DFT results

Crystal; Space group; System; Functional; Remark; Result
Ba3BAsS7 (001); Pnma, no. 62; terminated by half a layer of S, with As beneath, from the bulk band edges; HSE06; -; surface electron affinity 3.75 eV
ZrHfN2; P63/mmc, no. 194; -; HSE06; -; theoretical bandgap 0.00 eV
ScCuCsF6; Imma, no. 74; -; r²SCAN; -; valence-band separation Ev1 − Ev2 within the VBM spin channel 0.63 eV
Fe2Ge; P-3m1; -; HSE06; -; theoretical bandgap 0.00 eV
Pt6SbS11; P2/m, no. 10; -; r²SCAN; -; "rigidity modulus 25 GPa; Young modulus 62 GPa"
HfSnS3; Pnma; Sn vacancy, in the growth that favours it most; r2SCAN+rVV10 with HSE06 band edges; further charges may be stable; defect formation energy with EF halfway between the VBM and CBM 1.07 eV
CaB4S7; Pmn21, no. 31; T = 300 K; r²SCAN; -; "median group velocity of heat-carrying phonons along the direction of lowest thermal conductivity 1.7 km/s; median relaxation time τ of the heat carriers in the most thermally resistive direction 3.0 ps"
HgAg2SiS4; Pna21, no. 33; -; HSE06; -; theoretical lowest direct bandgap 1.97 eV